Calculated properties

r2SCAN+rVV10 predicts that half-Heusler CoHfSb has a cohesive energy of 5.53 eV per atom.